Simulation summary

We ran r2SCAN meta-GGA on InPd₂La₂ (space group Cmmm, #65) and found that its CIELAB lightness L* is 75, its CIELAB a* is -1, its CIE 1976 b* coordinate is 7 and its chroma C* is 7.

We ran r2SCAN meta-GGA on Pt₃Ni₂La (space group P6/mmm, #191) and found that its stiffness coefficient c11 is 268 GPa, its stiffness coefficient c13 is 117 GPa, its stiffness coefficient c33 is 309 GPa and its stiffness coefficient c44 is 77.2 GPa.

When Ru₈Tl₈O₂₇ (space group P4̄m2, #115) is calculated with r2SCAN meta-GGA, the calculated energy band gap is 0.00 eV.

We ran r2SCAN meta-GGA on InAu₅Sr (space group I4̄m2, #119) and found that its ρλ along the worst axis is 23.3 ×10⁻¹⁶ Ω m².